DFT results

Y5Mo2O12 (Pmn21), at 600 K | r²SCAN+U | third-order force as a percentage of the second-order force for classical thermal displacements: 22 | Γ_4ph as a percentage of Γ_total for heat-carrying phonons: 10 | coherences' conductivity κC as a percentage of total lattice thermal conductivity: 33
Mg3Cr2Si3O12 (Ia-3d), at 300 K | r²SCAN+U | third-order force as a percentage of the second-order force for classical thermal displacements: 13 | Γ_4ph as a percentage of Γ_total for heat-carrying phonons: 10 | coherences' conductivity κC as a percentage of total lattice thermal conductivity: 60
indium monosulfide (InS) (R-3m), for T = 600 K | r²SCAN+rVV10 | third-order force as a percentage of the second-order force for classical thermal displacements: 26 | Γ_4ph as a percentage of Γ_total for heat-carrying phonons: 22 | coherences' conductivity κC as a percentage of total lattice thermal conductivity: 2
Cu2GaBS4 (I-4), for T = 600 K | DFT (r2SCAN) | third-order force as a percentage of the second-order force for classical thermal displacements: 24 | Γ_4ph as a percentage of Γ_total for heat-carrying phonons: 16 | coherences' conductivity κC as a percentage of total lattice thermal conductivity: 6
AuOF (R-3), for T = 600 K | DFT (r2SCAN) | third-order force as a percentage of the second-order force for classical thermal displacements: 22 | Γ_4ph as a percentage of Γ_total for heat-carrying phonons: 42 | coherences' conductivity κC as a percentage of total lattice thermal conductivity: 19
PbMn2SnO8 (Cmmm), at 300 K | r²SCAN+U | third-order force as a percentage of the second-order force for classical thermal displacements: 14 | Γ_4ph as a percentage of Γ_total for heat-carrying phonons: 7 | coherences' conductivity κC as a percentage of total lattice thermal conductivity: 2
CaZn2F6 (P-31m), for T = 300 K | DFT (r2SCAN) | third-order force as a percentage of the second-order force for classical thermal displacements: 24 | Γ_4ph as a percentage of Γ_total for heat-carrying phonons: 9 | coherences' conductivity κC as a percentage of total lattice thermal conductivity: 10
BaSrZnS3 (Pnma), for T = 300 K | r²SCAN+rVV10 | third-order force as a percentage of the second-order force for classical thermal displacements: 19 | Γ_4ph as a percentage of Γ_total for heat-carrying phonons: 5 | coherences' conductivity κC as a percentage of total lattice thermal conductivity: 7
MgSc2SnO6 (R3), for T = 600 K | DFT (r2SCAN) | third-order force as a percentage of the second-order force for classical thermal displacements: 21 | Γ_4ph as a percentage of Γ_total for heat-carrying phonons: 6 | coherences' conductivity κC as a percentage of total lattice thermal conductivity: 11
NbV2O6 (P1), for T = 600 K | r²SCAN+U | third-order force as a percentage of the second-order force for classical thermal displacements: 20 | Γ_4ph as a percentage of Γ_total for heat-carrying phonons: 7 | coherences' conductivity κC as a percentage of total lattice thermal conductivity: 14
ScHfTaO6 (P42nm), at 300 K | DFT (r2SCAN) | third-order force as a percentage of the second-order force for classical thermal displacements: 14 | Γ_4ph as a percentage of Γ_total for heat-carrying phonons: 6 | coherences' conductivity κC as a percentage of total lattice thermal conductivity: 5
Al2Se2S (C2/m), at 600 K | r²SCAN+rVV10 | third-order force as a percentage of the second-order force for classical thermal displacements: 24 | Γ_4ph as a percentage of Γ_total for heat-carrying phonons: 12 | coherences' conductivity κC as a percentage of total lattice thermal conductivity: 11